DFT results

## orthorhombic Ga4IrSc (Cmcm)
DFT (r2SCAN) results
plasma frequency: 4.74 eV
rms Fermi velocity: 6.96 ×10⁵ m/s
resistivity times mean free path: 15.8 ×10⁻¹⁶ Ω m²
lowest plasma frequency: 3.51 eV
highest plasma frequency: 5.85 eV
resistivity times mean free path along best axis: 10.4 ×10⁻¹⁶ Ω m²

## monoclinic CoFe3B4 (Pm)
DFT (r2SCAN) results
plasma frequency: 1.96 eV
rms Fermi velocity: 1.72 ×10⁵ m/s
resistivity times mean free path: 24.6 ×10⁻¹⁶ Ω m²
lowest plasma frequency: 1.18 eV
highest plasma frequency: 2.43 eV
resistivity times mean free path along best axis: 17.5 ×10⁻¹⁶ Ω m²

## orthorhombic ZnPt6Mg5 (Cmmm)
DFT (r2SCAN) results
plasma frequency: 6.74 eV
rms Fermi velocity: 11.5 ×10⁵ m/s
resistivity times mean free path: 12.9 ×10⁻¹⁶ Ω m²
lowest plasma frequency: 6.13 eV
highest plasma frequency: 7.61 eV
resistivity times mean free path along best axis: 9.90 ×10⁻¹⁶ Ω m²

## orthorhombic Zn2Ag3La2 (Cmcm)
DFT (r2SCAN) results
plasma frequency: 2.92 eV
rms Fermi velocity: 3.23 ×10⁵ m/s
resistivity times mean free path: 20.3 ×10⁻¹⁶ Ω m²
lowest plasma frequency: 2.31 eV
highest plasma frequency: 3.53 eV
resistivity times mean free path along best axis: 14.8 ×10⁻¹⁶ Ω m²

## tetragonal Mo2W (I4/mmm)
DFT (r2SCAN) results
plasma frequency: 7.73 eV
rms Fermi velocity: 8.61 ×10⁵ m/s
resistivity times mean free path: 7.46 ×10⁻¹⁶ Ω m²
lowest plasma frequency: 7.61 eV
highest plasma frequency: 7.97 eV
resistivity times mean free path along best axis: 6.79 ×10⁻¹⁶ Ω m²

## orthorhombic Pt2DySi (Pnma)
DFT (r2SCAN) results
plasma frequency: 2.77 eV
rms Fermi velocity: 3.72 ×10⁵ m/s
resistivity times mean free path: 25.5 ×10⁻¹⁶ Ω m²
lowest plasma frequency: 2.31 eV
highest plasma frequency: 3.01 eV
resistivity times mean free path along best axis: 21.8 ×10⁻¹⁶ Ω m²

## orthorhombic Mn6Zr3P5 (Pmmn)
DFT (r2SCAN) results
plasma frequency: 2.13 eV
rms Fermi velocity: 2.22 ×10⁵ m/s
resistivity times mean free path: 25.6 ×10⁻¹⁶ Ω m²
lowest plasma frequency: 1.68 eV
highest plasma frequency: 2.33 eV
resistivity times mean free path along best axis: 21.0 ×10⁻¹⁶ Ω m²

## Zr2TaTe6 (C2/m)
r²SCAN+rVV10 results
plasma frequency: 2.89 eV
rms Fermi velocity: 4.89 ×10⁵ m/s
resistivity times mean free path: 30.3 ×10⁻¹⁶ Ω m²
lowest plasma frequency: 1.14 eV
highest plasma frequency: 3.46 eV
resistivity times mean free path along best axis: 21.4 ×10⁻¹⁶ Ω m²

## trigonal Zn2Pd2MgLa (P-3m1)
DFT (r2SCAN) results
plasma frequency: 4.64 eV
rms Fermi velocity: 6.24 ×10⁵ m/s
resistivity times mean free path: 15.1 ×10⁻¹⁶ Ω m²
lowest plasma frequency: 3.50 eV
highest plasma frequency: 5.12 eV
resistivity times mean free path along best axis: 12.6 ×10⁻¹⁶ Ω m²

## orthorhombic Al6RuNi5 (Cmmm)
DFT (r2SCAN) results
plasma frequency: 4.96 eV
rms Fermi velocity: 5.05 ×10⁵ m/s
resistivity times mean free path: 10.9 ×10⁻¹⁶ Ω m²
lowest plasma frequency: 4.60 eV
highest plasma frequency: 5.38 eV
resistivity times mean free path along best axis: 9.60 ×10⁻¹⁶ Ω m²

## tetragonal Rh4Cr3Si (I4/mmm)
DFT (r2SCAN) results
plasma frequency: 3.18 eV
rms Fermi velocity: 2.79 ×10⁵ m/s
resistivity times mean free path: 15.5 ×10⁻¹⁶ Ω m²
lowest plasma frequency: 2.58 eV
highest plasma frequency: 3.44 eV
resistivity times mean free path along best axis: 13.3 ×10⁻¹⁶ Ω m²

## rhombohedral BiSnAu2 (R-3m)
DFT (r2SCAN) results
plasma frequency: 8.44 eV
rms Fermi velocity: 12.7 ×10⁵ m/s
resistivity times mean free path: 9.13 ×10⁻¹⁶ Ω m²
lowest plasma frequency: 7.84 eV
highest plasma frequency: 8.72 eV
resistivity times mean free path along best axis: 8.60 ×10⁻¹⁶ Ω m²

## cubic ordered Hf0.5Zr0.5Co (Fm-3m)
DFT (r2SCAN) results
plasma frequency: 4.40 eV
rms Fermi velocity: 5.22 ×10⁵ m/s
resistivity times mean free path: 14.1 ×10⁻¹⁶ Ω m²
spin polarisation of current: 46 %

## rhombohedral TlZn4P3 (R-3m)
DFT (r2SCAN) results
plasma frequency: 1.22 eV
rms Fermi velocity: 4.25 ×10⁵ m/s
resistivity times mean free path: 149 ×10⁻¹⁶ Ω m²
lowest plasma frequency: 0.96 eV
highest plasma frequency: 1.62 eV
resistivity times mean free path along best axis: 88.8 ×10⁻¹⁶ Ω m²

## tetragonal ZnPt2 (I4/mmm)
DFT (r2SCAN) results
plasma frequency: 7.59 eV
rms Fermi velocity: 9.27 ×10⁵ m/s
resistivity times mean free path: 7.99 ×10⁻¹⁶ Ω m²
lowest plasma frequency: 6.33 eV
highest plasma frequency: 8.14 eV
resistivity times mean free path along best axis: 6.84 ×10⁻¹⁶ Ω m²

## CaCoGe3 (Cmmm)
DFT (r2SCAN) results
plasma frequency: 3.16 eV
rms Fermi velocity: 3.95 ×10⁵ m/s
resistivity times mean free path: 21.0 ×10⁻¹⁶ Ω m²
lowest plasma frequency: 2.82 eV
highest plasma frequency: 3.40 eV
resistivity times mean free path along best axis: 18.7 ×10⁻¹⁶ Ω m²

## monoclinic ZnPt8Mn2 (C2/m)
DFT (r2SCAN) results
plasma frequency: 2.82 eV
rms Fermi velocity: 2.46 ×10⁵ m/s
resistivity times mean free path: 19.2 ×10⁻¹⁶ Ω m²
lowest plasma frequency: 2.67 eV
highest plasma frequency: 2.99 eV
resistivity times mean free path along best axis: 16.7 ×10⁻¹⁶ Ω m²

## tetragonal BeTa2 (I4/mcm)
DFT (r2SCAN) results
plasma frequency: 4.19 eV
rms Fermi velocity: 4.17 ×10⁵ m/s
resistivity times mean free path: 12.3 ×10⁻¹⁶ Ω m²
lowest plasma frequency: 3.83 eV
highest plasma frequency: 4.82 eV
resistivity times mean free path along best axis: 9.32 ×10⁻¹⁶ Ω m²

## Ti2VPt (P42/mmc)
DFT (r2SCAN) results
plasma frequency: 3.26 eV
rms Fermi velocity: 2.50 ×10⁵ m/s
resistivity times mean free path: 12.9 ×10⁻¹⁶ Ω m²
lowest plasma frequency: 2.36 eV
highest plasma frequency: 3.63 eV
resistivity times mean free path along best axis: 10.8 ×10⁻¹⁶ Ω m²

## orthorhombic Fe3VTa4 (Pmmm)
DFT (r2SCAN) results
plasma frequency: 3.26 eV
rms Fermi velocity: 2.64 ×10⁵ m/s
resistivity times mean free path: 13.6 ×10⁻¹⁶ Ω m²
lowest plasma frequency: 3.00 eV
highest plasma frequency: 3.39 eV
resistivity times mean free path along best axis: 12.0 ×10⁻¹⁶ Ω m²

## orthorhombic GaZnAuNb (Pmmm)
DFT (r2SCAN) results
plasma frequency: 4.34 eV
rms Fermi velocity: 5.68 ×10⁵ m/s
resistivity times mean free path: 16.0 ×10⁻¹⁶ Ω m²
lowest plasma frequency: 3.78 eV
highest plasma frequency: 4.65 eV
resistivity times mean free path along best axis: 12.9 ×10⁻¹⁶ Ω m²

## monoclinic BiLa4AsSe2 (P2/m)
r²SCAN+rVV10 results
plasma frequency: 3.38 eV
rms Fermi velocity: 5.63 ×10⁵ m/s
resistivity times mean free path: 25.3 ×10⁻¹⁶ Ω m²
lowest plasma frequency: 3.24 eV
highest plasma frequency: 3.62 eV
resistivity times mean free path along best axis: 22.4 ×10⁻¹⁶ Ω m²

## monoclinic Mn2Ag3Cl8 (C2/m)
r²SCAN+U+rVV10 results
plasma frequency: 0.96 eV
rms Fermi velocity: 1.37 ×10⁵ m/s
resistivity times mean free path: 85.7 ×10⁻¹⁶ Ω m²
lowest plasma frequency: 0.22 eV
highest plasma frequency: 1.31 eV
resistivity times mean free path along best axis: 55.6 ×10⁻¹⁶ Ω m²

## CaRh4Sb12 (Im-3)
DFT (r2SCAN) results
plasma frequency: 1.74 eV
rms Fermi velocity: 2.78 ×10⁵ m/s
resistivity times mean free path: 50.0 ×10⁻¹⁶ Ω m²

## tetragonal Al4Ce (I4/mmm)
DFT (r2SCAN) results
plasma frequency: 4.44 eV
rms Fermi velocity: 4.60 ×10⁵ m/s
resistivity times mean free path: 13.2 ×10⁻¹⁶ Ω m²
lowest plasma frequency: 4.38 eV
highest plasma frequency: 4.57 eV
resistivity times mean free path along best axis: 12.1 ×10⁻¹⁶ Ω m²

## monoclinic Sn2Cu2Eu (C2/m)
DFT (r2SCAN) results
plasma frequency: 4.19 eV
rms Fermi velocity: 5.08 ×10⁵ m/s
resistivity times mean free path: 15.1 ×10⁻¹⁶ Ω m²
lowest plasma frequency: 3.60 eV
highest plasma frequency: 4.59 eV
resistivity times mean free path along best axis: 13.1 ×10⁻¹⁶ Ω m²

## PtBi4 (I41/a)
r²SCAN+rVV10 results
plasma frequency: 3.62 eV
rms Fermi velocity: 5.46 ×10⁵ m/s
resistivity times mean free path: 22.8 ×10⁻¹⁶ Ω m²
lowest plasma frequency: 3.61 eV
highest plasma frequency: 3.65 eV
resistivity times mean free path along best axis: 21.6 ×10⁻¹⁶ Ω m²

## trigonal Ti2CTe2 (P-3m1)
r²SCAN+rVV10 results
plasma frequency: 3.84 eV
rms Fermi velocity: 3.55 ×10⁵ m/s
resistivity times mean free path: 12.7 ×10⁻¹⁶ Ω m²
lowest plasma frequency: 1.66 eV
highest plasma frequency: 4.56 eV
resistivity times mean free path along best axis: 9.35 ×10⁻¹⁶ Ω m²

## tetragonal AuCu3Pd2 (P4/mmm)
DFT (r2SCAN) results
plasma frequency: 5.93 eV
rms Fermi velocity: 8.71 ×10⁵ m/s
resistivity times mean free path: 12.9 ×10⁻¹⁶ Ω m²

## rhombohedral Mo15In2Se19 (R-3c)
DFT (r2SCAN) results
plasma frequency: 0.89 eV
rms Fermi velocity: 1.19 ×10⁵ m/s
resistivity times mean free path: 77.0 ×10⁻¹⁶ Ω m²
lowest plasma frequency: 0.35 eV
highest plasma frequency: 1.07 eV
resistivity times mean free path along best axis: 54.7 ×10⁻¹⁶ Ω m²

## Nb2CoB2 (P4/mbm)
DFT (r2SCAN) results
plasma frequency: 3.68 eV
rms Fermi velocity: 4.39 ×10⁵ m/s
resistivity times mean free path: 17.1 ×10⁻¹⁶ Ω m²
lowest plasma frequency: 3.28 eV
highest plasma frequency: 4.37 eV
resistivity times mean free path along best axis: 12.6 ×10⁻¹⁶ Ω m²

## tetragonal ordered SnTe0.8S0.2 (I4/mmm)
r²SCAN+rVV10 results
plasma frequency: 0.89 eV
rms Fermi velocity: 4.58 ×10⁵ m/s
resistivity times mean free path: 318 ×10⁻¹⁶ Ω m²
lowest plasma frequency: 0.71 eV
highest plasma frequency: 0.96 eV
resistivity times mean free path along best axis: 279 ×10⁻¹⁶ Ω m²